Simulation summary

With HSE06 + SOC, we obtain for the Si1−xGex (x = 0.71875)/Si heterojunction on Si0.28125Ge0.71875(001) a conduction band offset of Si with respect to Si0.28125Ge0.71875 of -0.662 eV, a valence band offset of Si0.28125Ge0.71875 with respect to Si of 0.380 eV, a computed band gap E_g of Si0.28125Ge0.71875 of 0.931 eV and a computed band gap E_g of Si of 0.648 eV.